DFT results

crystal	space group	system	functional	remark	thermoelectric power at 600 K and a carrier density of 1e+18 cm⁻³ [uV/K]	thermoelectric power at 600 K and a carrier density of 1e+19 cm⁻³ [uV/K]	thermoelectric power at 600 K and a carrier density of 1e+20 cm⁻³ [uV/K]	thermoelectric power at 600 K and a carrier density of 1e+21 cm⁻³ [uV/K]
Ca2 N4 W1 Zn1	Pmn21, orthorhombic	p-type transport	r²SCAN+SOC	The holes are so heavy that they may hop rather than move in bands, which the calculation assumes	838	640	442	246